Computed values

* Ir₈Li₃Si₈Ta₅Ti₃ (Amm2): r2SCAN, harmonic, at constant volume lattice specific heat at 298 K in the harmonic approximation (r2SCAN) 591 J/(mol K)
* ScZrRuCo intermetallic (P4mm), (110)-oriented surface, 9.0 Å thick film: PBEsol+DMFT electronic specific heat coefficient 9.628 mJ/(mol K²)
* ZnO (F-43m): DFT-LDA isotropically averaged linear thermal expansion coefficient (TEC) at 300 K 2.584 ppm/°C, Grüneisen parameter at 300 K 0.438, molar heat capacity at constant pressure and 300 K 39.50 J/(mol K), 298.15 K entropy 43.72 J/(mol K); vs expt.: ZnO (P63mc): linear thermal expansion coefficient = 4 10⁻⁶/K (average coefficient), Grüneisen parameter = 0.81, standard entropy = 43.51 J/(mol K) (298 K); ZnO (zincite, P63mc): heat capacity = 40.25 J/(mol K) (298 K)
* La2Pd3ZnAl4 (P-4m2): r2SCAN meta-GGA formation energy relative to the convex hull 33 meV per atom, crystal binding energy relative to isolated atoms 4.38 eV per atom, DOS at the Fermi level 0.77 per eV per atom, γ_band 18.2 mJ/(mol K²), mass density 6.45 g/cm^3
* indium orthoarsenate (InAsO4) (I4₁/amd): PET-OMAD-S (machine-learned potential) lowest q = 0 optical phonon frequency ν_opt (minus sign if imaginary) 66.54 cm⁻¹, isotropically averaged linear thermal expansion coefficient (TEC) at 300 K 5.552 ppm/°C, Grüneisen parameter at 300 K 0.847, molar heat capacity at constant pressure and 300 K 113.34 J/(mol K), 298.15 K entropy 124.20 J/(mol K); vs expt.: InAsO4 (phase not stated): heat capacity = 119.32 J/(mol K) (298 K)
* Rh5Co (P4/mmm), -1% uniaxial strain along [001]: PBEsol+DMFT electronic specific heat coefficient 37.344 mJ/(mol K²)
* La₂NbO₁₂Ta₂Y (C2/c): a learned potential, harmonic, at constant volume, on a structure that the potential relaxed and DFT didn't harmonic heat capacity at 298 K by a learned potential 342 J/(mol K)
* Ti2MoCo (P4/mmm): r2SCAN meta-GGA formation energy relative to the convex hull 46 meV per atom, crystal binding energy relative to isolated atoms 5.15 eV per atom, DOS at the Fermi level 0.79 per eV per atom, γ_band 7.44 mJ/(mol K²), mass density 7.17 g/cm^3
* OSiTi₃ (Cmcm): PBEsol+DMFT electronic specific heat coefficient 5.990 mJ/(mol K²)
* CeGeOSe₂ (P2₁/m): r2SCAN meta-GGA formation energy relative to the convex hull 29 meV per atom, crystal binding energy relative to isolated atoms 4.95 eV per atom, DOS at the Fermi level 0.76 per eV per atom, γ_band 8.95 mJ/(mol K²), mass density 6.24 g/cm^3
* Ni₈Sn intermetallic (I4/mmm), -3% (001) biaxial strain: PBEsol+DMFT electronic specific heat coefficient 76.635 mJ/(mol K²)
* Cu₃Se₃TaTe (R3m): r2SCAN meta-GGA CV at 50 K 72.0 J/(mol K), CV at 100 K 138.4 J/(mol K), CV at 200 K 180.0 J/(mol K), CV at 298 K 190.4 J/(mol K), CV at 600 K 196.8 J/(mol K), CV at 1000 K 198.4 J/(mol K)